Calculated properties

r²SCAN+rVV10 run on Tl2HfBr5Cl (I4mm, tetragonal) finished: electric field gradient Vzz at Cl = 3.81 ×10²¹ V/m², Cl-site field-gradient asymmetry parameter = 0.00, modulus of the chlorine nuclear quadrupole coupling e²Qq/h = 7.52 MHz, highest nuclear quadrupole resonance frequency of chlorine = 3.76 MHz
r²SCAN+rVV10 run on PbSb2Te4 (R-3m, rhombohedral) finished: electric field gradient Vzz at Pb = -1.52 ×10²¹ V/m², Pb-site field-gradient asymmetry parameter = 0.00
r²SCAN+U run on CaMg14TiO16 (Pmmm) finished: electric field gradient Vzz at Ca = -3.49 ×10²¹ V/m², Ca-site field-gradient asymmetry parameter = 0.57, modulus of the calcium nuclear quadrupole coupling e²Qq/h = 3.44 MHz, highest nuclear quadrupole resonance frequency of calcium = 0.713 MHz, electric field gradient Vzz at Ti = 4.51 ×10²¹ V/m², Ti-site field-gradient asymmetry parameter = 0.85
r2SCAN meta-GGA run on FeCo (Imma, orthorhombic) finished: electric field gradient Vzz at Fe = 1.37 ×10²¹ V/m², Fe-site field-gradient asymmetry parameter = 0.43, electric field gradient Vzz at Co = 0.93 ×10²¹ V/m², Co-site field-gradient asymmetry parameter = 0.93, modulus of the cobalt nuclear quadrupole coupling e²Qq/h = 9.40 MHz, highest nuclear quadrupole resonance frequency of cobalt = 1.83 MHz
r²SCAN+rVV10 run on Tl2TiCl5F (I4mm, tetragonal) finished: electric field gradient Vzz at F = 3.00 ×10²¹ V/m², F-site field-gradient asymmetry parameter = 0.00
r2SCAN meta-GGA run on Sc5Ge2Bi (I4/mcm, tetragonal) finished: electric field gradient Vzz at Ge = 4.34 ×10²¹ V/m², Ge-site field-gradient asymmetry parameter = 0.47, modulus of the germanium nuclear quadrupole coupling e²Qq/h = 20.6 MHz, highest nuclear quadrupole resonance frequency of germanium = 3.36 MHz, electric field gradient Vzz at Bi = 3.33 ×10²¹ V/m², Bi-site field-gradient asymmetry parameter = 0.00
r2SCAN meta-GGA run on Ca2IrCu3Sn4 (P-4m2) finished: electric field gradient Vzz at Ca = -0.52 ×10²¹ V/m², Ca-site field-gradient asymmetry parameter = 0.21, modulus of the calcium nuclear quadrupole coupling e²Qq/h = 0.512 MHz, highest nuclear quadrupole resonance frequency of calcium = 0.109 MHz
r2SCAN meta-GGA run on K2Be(SO4)2·2H2O (P2_1/c, monoclinic) finished: electric field gradient Vzz at Be = -0.077 ×10²¹ V/m², Be-site field-gradient asymmetry parameter = 0.61, modulus of the beryllium nuclear quadrupole coupling e²Qq/h = 0.099 MHz, highest nuclear quadrupole resonance frequency of beryllium = 0.052 MHz
r2SCAN meta-GGA run on Ce2HfSe5 (Pnma, orthorhombic) finished: electric field gradient Vzz at Hf = 11.3 ×10²¹ V/m², Hf-site field-gradient asymmetry parameter = 0.98, modulus of the hafnium nuclear quadrupole coupling e²Qq/h = 922 MHz, highest nuclear quadrupole resonance frequency of hafnium = 177 MHz
r2SCAN meta-GGA run on Fe2RhPt8 (C2/m, monoclinic) finished: electric field gradient Vzz at Fe = -1.21 ×10²¹ V/m², Fe-site field-gradient asymmetry parameter = 0.87, electric field gradient Vzz at Rh = -0.82 ×10²¹ V/m²
r2SCAN meta-GGA run on Rh3Cu5 (R-3m, rhombohedral) finished: electric field gradient Vzz at Rh = 4.30 ×10²¹ V/m², Rh-site field-gradient asymmetry parameter = 0.53
r²SCAN+U run on Bi2NiMnO6 (C2/c, monoclinic) finished: electric field gradient Vzz at Bi = -29.9 ×10²¹ V/m², Bi-site field-gradient asymmetry parameter = 0.18, modulus of the bismuth nuclear quadrupole coupling e²Qq/h = 305 MHz, highest nuclear quadrupole resonance frequency of bismuth = 50.6 MHz, electric field gradient Vzz at Ni = -0.95 ×10²¹ V/m², Ni-site field-gradient asymmetry parameter = 0.16
r2SCAN meta-GGA run on BaCd(SO4)2 (C2/m) finished: electric field gradient Vzz at Ba = -15.9 ×10²¹ V/m², Ba-site field-gradient asymmetry parameter = 0.36, modulus of the barium nuclear quadrupole coupling e²Qq/h = 90.9 MHz, highest nuclear quadrupole resonance frequency of barium = 46.4 MHz, electric field gradient Vzz at Cd = -4.62 ×10²¹ V/m², Cd-site field-gradient asymmetry parameter = 0.21
r²SCAN+rVV10 run on NaSrBiBr6 (P-31c, trigonal) finished: electric field gradient Vzz at Br = 21.2 ×10²¹ V/m², Br-site field-gradient asymmetry parameter = 0.58, modulus of the bromine nuclear quadrupole coupling e²Qq/h = 158 MHz, highest nuclear quadrupole resonance frequency of bromine = 83.4 MHz
r2SCAN meta-GGA run on Ta5Nb4Sn2 (P-1, triclinic) finished: electric field gradient Vzz at Sn = 15.8 ×10²¹ V/m², Sn-site field-gradient asymmetry parameter = 0.61
r2SCAN meta-GGA run on CaLa6Zn5 (Cmmm, orthorhombic) finished: electric field gradient Vzz at Ca = 0.85 ×10²¹ V/m², Ca-site field-gradient asymmetry parameter = 0.39, modulus of the calcium nuclear quadrupole coupling e²Qq/h = 0.837 MHz, highest nuclear quadrupole resonance frequency of calcium = 0.177 MHz
r2SCAN meta-GGA run on PtGeSe (Pca2_1, orthorhombic) finished: electric field gradient Vzz at Ge = 13.2 ×10²¹ V/m², Ge-site field-gradient asymmetry parameter = 0.05, modulus of the germanium nuclear quadrupole coupling e²Qq/h = 62.8 MHz, highest nuclear quadrupole resonance frequency of germanium = 10.5 MHz, electric field gradient Vzz at Se = 0.71 ×10²¹ V/m², Se-site field-gradient asymmetry parameter = 0.71
r2SCAN meta-GGA run on Ba2Sr3Ca3 (R32, rhombohedral) finished: electric field gradient Vzz at Ba = -1.05 ×10²¹ V/m², Ba-site field-gradient asymmetry parameter = 0.66, modulus of the barium nuclear quadrupole coupling e²Qq/h = 6.00 MHz, highest nuclear quadrupole resonance frequency of barium = 3.21 MHz, electric field gradient Vzz at Sr = 1.73 ×10²¹ V/m², Sr-site field-gradient asymmetry parameter = 0.30
r²SCAN+rVV10 run on Na3Pm3HfS8 (R-3m, rhombohedral) finished: electric field gradient Vzz at Na = -0.158 ×10²¹ V/m², Na-site field-gradient asymmetry parameter = 0.70, modulus of the sodium nuclear quadrupole coupling e²Qq/h = 0.397 MHz, highest nuclear quadrupole resonance frequency of sodium = 0.214 MHz, electric field gradient Vzz at Hf = 0.53 ×10²¹ V/m², Hf-site field-gradient asymmetry parameter = 0.00
r²SCAN+rVV10 run on EuUBr6 (C2/c, monoclinic) finished: electric field gradient Vzz at Eu = 4.66 ×10²¹ V/m², Eu-site field-gradient asymmetry parameter = 0.21, modulus of the europium nuclear quadrupole coupling e²Qq/h = 102 MHz, highest nuclear quadrupole resonance frequency of europium = 30.3 MHz
r2SCAN meta-GGA run on TlMnIO6 (P312, trigonal) finished: electric field gradient Vzz at Tl = -11.8 ×10²¹ V/m², Tl-site field-gradient asymmetry parameter = 0.00, electric field gradient Vzz at Mn = 1.35 ×10²¹ V/m², Mn-site field-gradient asymmetry parameter = 0.08, modulus of the manganese nuclear quadrupole coupling e²Qq/h = 10.7 MHz, highest nuclear quadrupole resonance frequency of manganese = 3.22 MHz
r2SCAN meta-GGA run on Pd12Au3Ga (P4/mmm) finished: electric field gradient Vzz at Ga = -1.30 ×10²¹ V/m², Ga-site field-gradient asymmetry parameter = 0.00, modulus of the gallium nuclear quadrupole coupling e²Qq/h = 5.36 MHz, highest nuclear quadrupole resonance frequency of gallium = 2.68 MHz
r2SCAN meta-GGA run on La2Pt4AuP3 (P-4m2, tetragonal) finished: electric field gradient Vzz at La = 2.04 ×10²¹ V/m², modulus of the lanthanum nuclear quadrupole coupling e²Qq/h = 10.2 MHz, highest nuclear quadrupole resonance frequency of lanthanum = 2.18 MHz
r2SCAN meta-GGA run on TiPdCuAu (I-4m2) finished: electric field gradient Vzz at Ti = 3.48 ×10²¹ V/m², Ti-site field-gradient asymmetry parameter = 0.00, modulus of the titanium nuclear quadrupole coupling e²Qq/h = 20.8 MHz, highest nuclear quadrupole resonance frequency of titanium = 4.45 MHz, electric field gradient Vzz at Pd = -5.42 ×10²¹ V/m², Pd-site field-gradient asymmetry parameter = 0.00